Calculated properties

With r²SCAN, we obtain for BaIrF6 (barium hexafluoroiridate(IV)) (R-3, rhombohedral) an energy above hull of 0.0 meV/atom, a cohesive energy of 4.53 eV/atom, a density of 6.43 g/cm³ and a formation energy with spin-orbit coupling of -2.754 eV/atom.

With r²SCAN+rVV10, we obtain for NaCaHgBi intermetallic (F-43m, cubic) an energy above hull of 0.0 meV/atom, a cohesive energy of 2.33 eV/atom, a density of 7.15 g/cm³ and a formation energy with spin-orbit coupling of -0.668 eV/atom.